Computed values

## Fe2OF3 [C2]
r2SCAN+U results
number of electrons in occupied 3d states per Fe atom: 5.9
occupied Fe 3d band centre relative to the VBM: -5.32 eV
number of electrons in occupied 2p states per O atom: 5.2
occupied O 2p band centre relative to the VBM: -3.79 eV
number of electrons in occupied 2p states per F atom: 5.7
occupied F 2p band centre relative to the VBM: -5.87 eV

## CaO₆Sr₂W [I4/m, #87], missing O atom (VO), 4e site (0, 0, 0.27)
r2SCAN with HSE06 band edges results
remark: further charges may be stable; The perfect crystal gains by a distortion that a defect or a carrier set off in another calculation, so it is probably unstable at 0 K, and these numbers are for the undistorted form
zero-phonon line for hole capture in charge state +1: 3.50 eV
Franck–Condon shift for hole capture at charge +1: 0.92 eV
average phonon energy ⟨ħω⟩ for hole trapping at a defect of charge +1: 82 meV
S (Huang–Rhys, lower bound) for h⁺ capture at q = +1: 11.3
classical barrier height Eb for nonradiative h⁺ capture at q = +1: 1.81 eV
Eem (radiative h⁺ capture, initial charge +1): 2.58 eV

## AgAsCu₂S₄ [I4̄2m, #121], substitutional Sr on the Ag site (SrAg)
HSE06 results
E(0/+1) - E_VBM: 1.18 eV
E_CBM - E(0/+1): 0.01 eV

## IrO₆PtSr₂ [C2/m, #12], Ir 4f7/2 level
HSE06 results
VBM-referenced binding energy (BE): 61.60 eV

## Ac5Ge8 [Fdd2]
HSE06 results
ΔHf: -0.78 eV/atom

## Ag₂InSr₂ [P4/mbm, #127]
r2SCAN results
number of electrons in occupied 4d states per Ag atom: 9.9
DOS-weighted average of E − EF over occupied Ag 4d states: -5.06 eV
number of electrons in occupied 5s states per In atom: 1.7
DOS-weighted average of E − EF over occupied In 5s states: -5.07 eV
number of electrons in occupied 5p states per In atom: 2.9
DOS-weighted average of E − EF over occupied In 5p states: -1.34 eV

## lanthanum oxyhydride [P4/nmm, #129], hole transport
HSE06 + SOC results
maximum PF/τ at 600 K: 7.9 ×10¹⁰ W/(m K² s)

## F₆PdRh [P2₁/c, #14]
r2SCAN and HSE06 results
static k value: 7.1

## PtInGe [P4/nmm]
r2SCAN results
G: 29.0 GPa
E-modulus: 80.2 GPa
ν: 0.38
ρ: 10.6 g/cm^3
bulk modulus of elasticity: 116 GPa
AU: 0.06

## K2NbCl6 [P-3m1], neutral Nb interstitial, 27-atom cell
rVV10 results
DOS within ~0.4 eV of EF: 0.587 states/eV per atom

## Ni₅VZn₂ [I4/mmm, #139]
r2SCAN results
bandwidth of hyperbolic dispersion: 0.00 eV
mean imaginary part of the interband dielectric function from 800 to 2500 nm: 52

## Br₂Hg₃Te₂ [I2₁3, #199]
r2SCAN+rVV10 results
mean Bader effective charge QB of Hg: 0.35 e
mean Bader effective charge QB of Te: 0.08 e
mean Bader effective charge QB of Br: -0.60 e